formula; symmetry; functional; magnetic moment [μB/formula unit]
Ag2NiCl6; Pnnm, no. 58; r²SCAN+U; 0.00
Cr3BeN; Cmcm, no. 63; r2SCAN meta-GGA; 0.00